We ran r2SCAN with HSE06 band edges on Ho on the Sr site (Ho(Sr)) in strontianite (SrCO3) (in the growth that favours it most) and found that its midgap formation energy is 0.62 eV. We ran r2SCAN with HSE06 band edges on Sr vacancy in SrVO2(SeO3)F [Pbca] (in the growth that favours it most) and found that its midgap formation energy is 2.45 eV. We ran r2SCAN+rVV10 with HSE06 band edges on N on the As site (N(As)) in CaAs [#189] (site 2e at 0 0 0.29, in the growth that favours it most) and found that its midgap formation energy is 2.28 eV. When interstitial H (H(i)) in Be2C [#225] (in the growth that favours it most) is calculated with r2SCAN with HSE06 band edges, the midgap formation energy is 3.12 eV. When interstitial H (H(i)) in Bi2Si2O7 [#12] (in the growth that favours it most) is calculated with r2SCAN with HSE06 band edges (remark: further charges may be stable), the midgap formation energy is 0.22 eV. When Li on Zn's site in ZnO [F-43m] (in the growth that favours it most) is calculated with r2SCAN with HSE06 band edges (remark: further charges may be stable), the midgap formation energy is 0.86 eV. When a Zn self-interstitial (Zn(i)) in brannerite-type ZnV2O6 (in the growth that favours it most) is calculated with r2SCAN with HSE06 band edges (remark: further charges may be stable), the midgap formation energy is 0.72 eV. We ran r2SCAN with HSE06 band edges on O vacancy in CaTiGeO5 [C2/c] (site 4e at 0 0.07 0.25, in the growth that favours it most) (remark: further charges may be stable; By its imaginary polar vibration the perfect crystal would distort at 0 K, and these numbers are for the undistorted form) and found that its midgap formation energy is -0.89 eV. When O on Sb's site in In3AlSb4 [P-43m] (in the growth that favours it most) is calculated with r2SCAN+rVV10 with HSE06 band edges, the midgap formation energy is 3.96 eV. We ran r2SCAN with HSE06 band edges on F on the O site (F(O)) in LaAgOS [#129] (in the growth that favours it most) (remark: The perfect crystal gains by a distortion that a defect or a carrier set off in another calculation, so it is probably unstable at 0 K, and these numbers are for the undistorted form) and found that its midgap formation energy is 0.11 eV. We ran r2SCAN with HSE06 band edges on O vacancy in MgSn(BO3)2 [R-3] (in the growth that favours it most) (remark: further charges may be stable) and found that its midgap formation energy is 2.75 eV. We ran r2SCAN with HSE06 band edges on La on the Sr site (La(Sr)) in SrCu2GeSe4 [#40] (in the growth that favours it most) and found that its midgap formation energy is 0.69 eV. When Co on the Zn site (Co(Zn)) in petedunnite (CaZnSi2O6) (in the growth that favours it most) is calculated with r2SCAN with HSE06 band edges (remark: further charges may be stable), the midgap formation energy is -0.02 eV. We ran r2SCAN with HSE06 band edges on a Ge vacancy (V(Ge)) in Ag4HgGe2S7 [#9] (site 4a at 0.35 0.33 0.78, in the growth that favours it most) (remark: further charges may be stable) and found that its midgap formation energy is 1.48 eV. We ran r2SCAN with HSE06 band edges on interstitial H in Sr5Ga6O14 [P21/c] (in the growth that favours it most) and found that its midgap formation energy is 0.61 eV. We ran r2SCAN+rVV10 with HSE06 band edges on a S vacancy (V(S)) in CdInAsS [#160] (in the growth that favours it most) and found that its midgap formation energy is 1.30 eV. We ran r2SCAN with HSE06 band edges on F on the Se site (F(Se)) in Ca3SeS2 [#164] (in the growth that favours it most) and found that its midgap formation energy is -0.39 eV. When La on the W site (La(W)) in 2H-WSe2 (in the growth that favours it most) is calculated with r2SCAN+rVV10 with HSE06 band edges (remark: further charges may be stable), the midgap formation energy is 4.89 eV. When a H self-interstitial (H(i)) in Li2PtH6 [#225] (in equilibrium with the phases into which the crystal would decompose) is calculated with r2SCAN with HSE06 band edges, the midgap formation energy is 0.73 eV. When C on P's site in luzonite-type InGa3P4 [P-43m] (in the growth that favours it most) is calculated with r2SCAN with HSE06 band edges, the midgap formation energy is 1.71 eV. When Sn on the Bi site (Sn(Bi)) in CsBiF6 [#148] (in the growth that favours it most) is calculated with r2SCAN with HSE06 band edges (remark: further charges may be stable), the midgap formation energy is 0.96 eV. We ran r2SCAN with HSE06 band edges on Mn on In's site in In6MoO12 [R-3] (in the growth that favours it most) (remark: further charges may be stable) and found that its midgap formation energy is -0.12 eV. We ran r2SCAN with HSE06 band edges on Mg on the K site (Mg(K)) in K2MgH4 [#139] (in equilibrium with the phases into which the crystal would decompose) and found that its midgap formation energy is 0.95 eV. When Li on the Mg site (Li(Mg)) in Mg3ZnO4 [#65] (site 2a at 0 0 0, in the growth that favours it most) is calculated with r2SCAN with HSE06 band edges (remark: further charges may be stable), the midgap formation energy is -0.43 eV. We ran r2SCAN+rVV10 with HSE06 band edges on interstitial H in MgZnTe2 [P-4m2] (in the growth that favours it most) and found that its midgap formation energy is 1.89 eV. We ran r2SCAN with HSE06 band edges on Al on the Zn site (Al(Zn)) in kesterite Ag2ZnSnS4 (in the growth that favours it most) and found that its midgap formation energy is 0.11 eV. We ran r2SCAN+rVV10 with HSE06 band edges on Te on the Sb site (Te(Sb)) in chalcostibite-type CuSbSe2 (in the growth that favours it most) and found that its midgap formation energy is 0.86 eV. We ran r2SCAN with HSE06 band edges on interstitial H (H(i)) in Lu2Ge2O7 [#2] (in the growth that favours it most) and found that its midgap formation energy is 0.43 eV. We ran r2SCAN with HSE06 band edges on In on the Al site (In(Al)) in In3AlO6 [#148] (site 3b at 0 0 0.5, in the growth that favours it most) and found that its midgap formation energy is 0.44 eV. When an O vacancy (V(O)) in double perovskite Sr2YSbO6 (site 4e at 0.19 0.02 0.27, in the growth that favours it most) is calculated with r2SCAN with HSE06 band edges (remark: further charges may be stable), the midgap formation energy is 1.71 eV. We ran r2SCAN with HSE06 band edges on Al on the Mg site (Al(Mg)) in MgSe2O5 [#60] (in the growth that favours it most) and found that its midgap formation energy is 1.03 eV. When a Cu vacancy (V(Cu)) in YCuSe2 [#10] (in the growth that favours it most) is calculated with r2SCAN with HSE06 band edges, the midgap formation energy is 0.05 eV.